Calculated properties

At the DFT (PBEsol) level, chalcopyrite ZnSnAs2 (I-42d) shows a volume of the conventional unit cell (16 atoms) of 400.2 Å³.
According to HSE06 hybrid DFT, ZnMg3O4 (Pm-3m, cubic) has a volume of the conventional unit cell of 75.36 Å³, a number of formula units Z of 1 and a volume per atom of 9.420 Å³.
According to MACE-MPA-0 (machine-learned potential), AgZr2 (I4/mmm, tetragonal) has a volume of the conventional unit cell of 128.9 Å³ and a number of atoms in the cell of 6.
At the rVV10 level, C6H12S2 (P-1, triclinic) shows a volume of the conventional unit cell of 392.7 Å³ and a number of formula units Z of 2.
According to r2SCAN meta-GGA, Cu3MnAu8 (C2/m, monoclinic) has a volume of the conventional unit cell (Z = 2) of 381.4 Å³.
According to HSE06 hybrid DFT, IrEuGe2 (R-3m, rhombohedral) has a volume of the conventional unit cell (hexagonal axes) of 244.7 Å³ and a number of formula units Z of 3.
According to SevenNet-l3i5 (machine-learned potential), Al2MoCr3V6 (I4mm, tetragonal) has a volume of the conventional unit cell (Z = 2) of 324.6 Å³.
At the DFT (PBEsol) level, SnAu4PdAs2 (Immm, orthorhombic) shows a volume of the conventional unit cell (16 atoms) of 301.5 Å³.
According to r2SCAN meta-GGA, delta-Pd2Al3 (P-3m1) has a volume of the conventional unit cell of 79.50 Å³, a number of formula units Z of 1 and a volume per atom of 15.90 Å³.
At the DFT (PBEsol) level, rock-salt InSe (Fm-3m) shows a volume of the conventional unit cell (Z = 4) of 195.9 Å³ and a volume per atom of 24.49 Å³.
According to DFT (PBE), Ni4SiGe3 (Pm) has a volume of the conventional unit cell (8 atoms) of 108.4 Å³ and a volume per atom of 13.55 Å³.
At the DFT (PBE) level, PtCoSi (P3m1) shows a volume of the conventional unit cell of 80.23 Å³, a number of formula units Z of 2 and a volume per atom of 13.37 Å³.